DFT results

With r2SCAN, we obtain for Ca3CdO4 (R-3m) a mean electron effective mass of 0.57 electron masses. With optB88-vdW, we obtain for KAlSiO4 (No. 82) (-0.5% (001) biaxial strain) a mean electron effective mass of 0.50 electron masses. Calculations on Ba2BiCmO6 (No. 14) with r2SCAN yield a mean electron effective mass of 0.39 electron masses. With r²SCAN+rVV10, we obtain for Ba2ICl3 (P-4m2) a mean electron effective mass of 0.98 electron masses. Calculations on C18H12MnN2O4 (No. 2) with r²SCAN+rVV10 yield a mean electron effective mass of 7.90 electron masses. With r2SCAN, we obtain for Ce4CmO10 (No. 139) a mean electron effective mass of 4.20 electron masses. With r²SCAN+D3(BJ), we obtain for HgTeCl (No. 2) a mean electron effective mass of 0.20 electron masses. With r²SCAN+rVV10, we obtain for K3Al2Sb3 (No. 63) a mean electron effective mass of 0.57 electron masses. Calculations on Cs2NpI6 (No. 225) with sX-LDA yield a mean electron effective mass of 1.94 electron masses. Calculations on Na2SrSn3O8 (No. 160) with r2SCAN yield a mean electron effective mass of 0.35 electron masses. With r2SCAN, we obtain for CaFeOSe (No. 62) a mean electron effective mass of 3.80 electron masses. Calculations on AlGa3TeSe2S (Pm) with rev-vdW-DF2 yield a mean electron effective mass of 0.22 electron masses.